{"compound": "Mg2Cd3Se2Te3", "space_group": "Cm", "system": "(010) surface, 4.5 Å film", "method": "r2SCAN", "surface electron affinity [eV]": 3.20}